DFT results

We ran DFT-r2SCAN on amorphous Ge42As27Se31 (remark: a learned potential made the glass) and found that its static dielectric constant ε0 is 20.701.
We ran DFT-r2SCAN on ordered NiGe0.75Si0.25 (Pm, no. 6) and found that its 3d-projected electron count per Ni site in the occupied bands is 8.9, its mean energy of the filled nickel 3d states measured from the Fermi level is -2.69 eV, its 4s-projected electron count per Ge site in the occupied bands is 1.5, its mean energy of the filled germanium 4s states measured from the Fermi level is -9.26 eV, its 4p-projected electron count per Ge site in the occupied bands is 2.9 and its mean energy of the filled germanium 4p states measured from the Fermi level is -4.31 eV.
When Hf2CuAl (P4/mmm, no. 123) is calculated with DFT-r2SCAN, the real part of the dielectric function at 633 nm is -5.3 and the imaginary part of the relative permittivity at 633 nm is 23.
When SiO2 (Ibam) is calculated with DFT-r2SCAN, the average QTAIM atomic volume of Si is 2.7 Å^3 and the average QTAIM atomic volume of O is 18.0 Å^3.
When Tl2MgNiAl4F18 (P-1) is calculated with DFT-r2SCAN (remark: the magnetic order is undecided), the magnetic moment is 0.1 Bohr magnetons per atom.
We ran DFT-r2SCAN on SrCu4TiO(PO4)4 (P42_12, no. 90) and found that its in-plane electron effective mass m*ab is 8.4 m₀ and its me*[001] is 42 m₀.
We ran DFT-HSE06 on Rb2MgNiF6 (P4/mmm, no. 123) and found that its calculated E_gap is 6.5 eV.
When Al3BAs4 (R3m, no. 160) is calculated with PBE0, the calculated E_gap is 1.8 eV.
We ran r2SCAN+U on the Ti3NbO8(100) surface (P2/m, no. 10) (terminated by half a layer of O over half a layer of Ti, half a layer of O and O) and found that its work function Φ is 4.9 eV.
We ran DFT-r2SCAN on the Hf4TcZn3(104) surface (P4/mmm, no. 123) and found that its specific surface energy is 2.1 J/m^2.
When ordered Mg0.5Zn0.5FeGe (P4/nmm, no. 129) is calculated with DFT-r2SCAN, the compression modulus is 96 GPa.
When Ca3Sn5 (Cmcm, no. 63) is calculated with SCAN+rVV10, the DOS near EF (about ±0.4 eV) is 0.373 states/eV per atom.
We ran r2SCAN+rVV10 on NaTlHfCl6 (P-31c, no. 163) and found that its calculated Eg^dir (with SOC) is 3.68 eV.
We ran r2SCAN+U on SrMgMn(PO4)2 (P-1, no. 2) and found that its compression modulus is 81 GPa.
We ran MACE-MPA-0 (machine-learned potential) on the neutral O_i defect in ordered Cd0.125Zn0.875O (P3m1, no. 156) (relative to the pure elements, supercell of 48 atoms) and found that its formation enthalpy is 1.2 eV.
We ran r2SCAN shifted to the HSE06 gap on LiZrPdGa (F-43m, no. 216) and found that its direct optical absorption coefficient α at λ = 589 nm is 65 per μm and its ideal solar cell efficiency for a 0.5 μm thick absorber with direct absorption only is 18.2 %.
When C6H4Ag2N8 (Pna2_1, no. 33) is calculated with r2SCAN+rVV10, the compression modulus is 29 GPa.
When CaGeN2 (I-42d, no. 122) is calculated with strained cells' levels (r2SCAN, without spin-orbit coupling), the electron DP constant is 5.1 eV.
When the (001) surface of Ti5Ru6Al (Immm) (6.4 Å film) is calculated with r2SCAN+SOC, the calculated E_gap is 0.0 eV.
We ran r2SCAN+rVV10 with HSE06 band edges on AuSn(10-10) (P6_3/mmc) deposited on ZnAl2O4(100) (Fd-3m) (remark: this method failed a lab check: a barrier's change between two metals on one substrate) and found that its n-SBH is 2.21 eV and its p-SBH is 3.83 eV.
We ran DFT-r2SCAN on BaCuGe (Pnma, no. 62) and found that its Ba 5d projected DOS at the Fermi level (states/eV per Ba atom) is 0.40, its Cu 3d projected DOS at the Fermi level (states/eV per Cu atom) is 0.20, its Ge 4s projected DOS at the Fermi level (states/eV per Ge atom) is 0.027 and its Ge 4p projected DOS at the Fermi level (states/eV per Ge atom) is 0.81.
When HfTiNi (Cmcm) is calculated with DFT-r2SCAN, the real part of the dielectric function at 633 nm is -3.4 and the imaginary part of the relative permittivity at 633 nm is 20.
When the V_Ba defect in Ba2InGaO5 (Imma, no. 74) is calculated with DD-RSH-CAM (remark: further charges may be stable), the trap level Et − Ev (+2/+1) is 0.64 eV, the trap depth Ec − Et (+2/+1) is 3.49 eV, the trap level Et − Ev (+1/-1) is 0.85 eV, the trap depth Ec − Et (+1/-1) is 3.28 eV, the trap level Et − Ev (-1/-2) is 1.25 eV and the trap depth Ec − Et (-1/-2) is 2.88 eV.
We ran DFT-r2SCAN on the Au–V antisite pair in A15 V3Au (charge: 0) and found that its defect formation energy E_form of a closely spaced antisite pair is 0.50 eV.